Simulation summary

Within r2SCAN+rVV10 with HSE06 band edges, R-3m Sb2Te3(0001) on Pmna PdP2O6(210) is found to have an E<sub>v</sub>(Sb<sub>2</sub>Te<sub>3</sub>) - E<sub>v</sub>(PdP<sub>2</sub>O<sub>6</sub>) of 1.89 eV and an E<sub>c</sub>(Sb<sub>2</sub>Te<sub>3</sub>) - E<sub>c</sub>(PdP<sub>2</sub>O<sub>6</sub>) of -1.85 eV.

Sn-119 Mossbauer data on Au<sub>3</sub>InGaSn (P2<sub>1</sub>/m) was studied in DFT-r2SCAN, where its Sn IS vs. CaSnO<sub>3</sub> or SnO<sub>2</sub> equals 2.48 mm/s, its quadrupolar splitting for Sn equals -0.08 mm/s, its electric field gradient (EFG) V<sub>zz</sub> at tin nuclei equals 0.84 ×10²¹ V/m² and its asymmetry parameter η of the Sn EFG tensor equals 0.69.

Within DFT-r2SCAN, Na<sub>2</sub>ScZrS<sub>4</sub> (P2/m) is found to have a nearest-neighbour bond length d(Sc–S) of 2.60 Å, a nearest-neighbour bond length d(Zr–S) of 2.60 Å and a nearest-neighbour bond length d(Na–S) of 2.82 Å.

Within DFT-r2SCAN, a K<sub>2</sub>CrO<sub>4</sub>(100) slab (Pnma) (KO termination above K) is found to have an outward displacement of the outermost O atoms relative to the slab centre of -0.22 Å and an outward displacement of the outermost K atoms relative to the slab centre of -0.31 Å.

Within r2SCAN with HSE06 band edges, interstitial H in AgZnVO4 (I-4) is found to have a PL FWHM (300 K, hole capture, initial charge 0) of 0.61 eV.

Fe<sub>2</sub>Co<sub>3</sub>Al (Cmmm) was studied in DFT-r2SCAN (remark: metallic, and in good metals electrons carry most of the heat), where its ratio of bulk modulus to shear modulus equals 1.68, its longitudinal speed of sound equals 6.94 km s⁻¹, its transverse speed of sound equals 4.00 km s⁻¹, its average sound velocity equals 4.44 km s⁻¹, its Debye temperature (Θ<sub>D</sub>) equals 587 K and its minimum lattice thermal conductivity κ<sub>min</sub> equals 1.6 W/m-K.

Ti3InN (Pm-3m) was studied in DFT-r2SCAN, where its 2p-projected electron count per N site in the occupied bands equals 4.2 and its DOS-weighted average of E − E<sub>F</sub> over occupied N 2p states equals -5.44 eV.

Within DFT-r2SCAN, the (0001) surface of Hf5Ge3 (P63/mcm) (ending in half a plane of Hf over Hf3Ge3) is found to have an outward displacement of the outermost Hf atoms relative to the slab centre of -0.05 Å.

MnFeSe2 (P-4m2) was studied in rVV10, where its DOS within ~0.2 eV of E<sub>F</sub> equals 0.714 states/eV per atom, its mean Fermi velocity ⟨v<sub>F</sub>⟩ equals 2.698 10⁵ m/s, its spin polarization near the Fermi level equals 15.95 % and its largest atomic spin magnetic moment equals 1.891 Bohr magnetons.

Within DFT-r2SCAN, Dy<sub>3</sub>Ni<sub>6</sub>Ga<sub>2</sub> (Im-3m) is found to have an electric field gradient (EFG) V<sub>zz</sub> at nickel nuclei of -2.99 ×10²¹ V/m², an asymmetry parameter η of the Ni EFG tensor of 0.04, a Ni quadrupolar coupling magnitude of 11.7 MHz, a highest NQR transition frequency for Ni of 5.86 MHz, an electric field gradient (EFG) V<sub>zz</sub> at gallium nuclei of 4.68 ×10²¹ V/m² and an asymmetry parameter η of the Ga EFG tensor of 0.00.

Within r2SCAN+rVV10, the (010) surface of AgCd2AlS4 (Pmn21) is found to have a surface energy σ of 0.53 J/m2.

Within DFT-r2SCAN, CuS<sub>2</sub> (Pnnm) is found to have a colour parameter L* of 46, a CIE 1976 a* coordinate of 40, a CIELAB b* (+ yellow, − blue) of -9 and a C*<sub>ab</sub> of 41.

Within r2SCAN+DMFT at 600 K with a fixed double counting, paramagnetic, LuYMoFe<sub>3</sub> (P6<sub>3</sub>mc) (double counting: fixed, bands: r2scan, kelvin: 600) is found to have an E<sub>g</sub> (DMFT, paramagnetic) of 0.0 eV, a max. long-lived local moment m<sub>z</sub> (DMFT, PM phase) of 0.81 Bohr magnetons and a maximum DMFT instantaneous local moment √⟨m_z²⟩ of 1.99 Bohr magnetons.

Zr<sub>5</sub>VAu<sub>2</sub> (P-4m2) was studied in PBEsol+DMFT (remark: not the ground state), where its highest long-lived on-site d-electron moment in the paramagnetic (PM) phase equals 1.691 Bohr magnetons, its largest instantaneous d-shell magnetic moment equals 2.514 Bohr magnetons and its ratio of the quasiparticle effective mass to the band mass equals 1.964.

Within r2SCAN+rVV10, amorphous tin gallium indium zinc oxide (Sn<sub>0.42</sub>Ga<sub>0.29</sub>In<sub>0.15</sub>Zn<sub>0.14</sub>O<sub>1.64</sub>) (remark: a learned potential made the glass; this method failed its lab check; its conductivities tend to be low) is found to have a κ<sub>AF</sub> at room temperature of 0.839 W/m-K and a thermal diffusivity coefficient at room temperature of 0.328 mm²/s.

Within PET-MAD-S 1.6 (machine-learned potential), TiWRu<sub>6</sub>Al<sub>4</sub> (Pmma) ((2+2) SL) is found to have a Hill shear modulus of 107.4 GPa, a Hill Young's modulus E<sub>H</sub> of 274.0 GPa, a Poisson's ratio (Voigt–Reuss–Hill average) of 0.276, a speed of sound (longitudinal, polycrystalline) of 6.041 km s⁻¹, a transverse acoustic velocity v<sub>T</sub> in polycrystalline form of 3.362 km s⁻¹ and a θ<sub>D</sub>^el of 464.9 K.

NdBC (P2<sub>1</sub>2<sub>1</sub>2<sub>1</sub>) was studied in DFT-r2SCAN, where its bulk modulus K equals 114 GPa.

Au<sub>7</sub>Ga<sub>2</sub> (P-62m) was studied in DFT-r2SCAN, where its unscreened plasma frequency equals 5.10 eV, its √⟨v_F²⟩ equals 8.23 ×10⁵ m/s, its ρλ equals 16.3 ×10⁻¹⁶ Ω m², its ω<sub>p</sub>,min equals 4.45 eV, its ω<sub>p</sub>,max equals 5.39 eV and its resistivity scaling figure of merit ρλ for the best axis equals 14.9 ×10⁻¹⁶ Ω m².

TlBiVI6 (P312) was studied in r2SCAN+U+rVV10 shifted to the HSE06 gap, where its static refractive index n(0) equals 2.36, its ion-clamped dielectric constant equals 5.55, its refractive index at 589 nm equals 2.55, its double refraction at long wavelengths equals 0.054, its birefringence value (Δn) at λ = 589 nm equals 0.071 and its ν<sub>d</sub> equals 8.0.

Within DFT-r2SCAN, polar Dion–Jacobson phase CsNdNb<sub>2</sub>O<sub>7</sub> is found to have an electron effective mass for density of states calculations of 2.2 m_e, a N<sub>c</sub> at room temperature of 8.2e+19 cm⁻³, a spacing of the two lowest CBs of 0.02 eV, a hole mass of 7.4 m_e, a m<sub>h</sub>* (DOS) of 7.8 m_e and an effective density of states at the valence band edge at room temperature of 5.5e+20 cm⁻³.

Hf2FeIr2CuGa2 (P-4m2) was studied in DFT-r2SCAN, where its electric field gradient (EFG) V<sub>zz</sub> at iron nuclei equals -0.86 ×10²¹ V/m² and its asymmetry parameter η of the Fe EFG tensor equals 0.00.

Within r2SCAN with HSE06 band edges, H<sub>i</sub> in ScSe<sub>2</sub> (C2/m) (in the growth regime where the defect forms most readily) is found to have a formation energy with the Fermi level at midgap of 1.35 eV.

Within r2SCAN with HSE06 band edges, O vacancy in Ag2O3 (Fdd2) (site 16b at 0.02 0.33 0.12) (remark: further charges may be stable) is found to have a ZPL for capture of a valence-band hole (initial charge state +1) of 0.90 eV, a structural relaxation energy after a defect of charge +1 captures a hole of 0.01 eV, an emission peak energy for radiative hole capture in charge state +1 of 0.89 eV and a PL FWHM (300 K, hole capture, initial charge +1) of 0.05 eV.

BaPd(NO2)4·H2O (P21/c) was studied in r2SCAN + SOC, where its electronic band gap at the r2SCAN+SOC level equals 2.36 eV.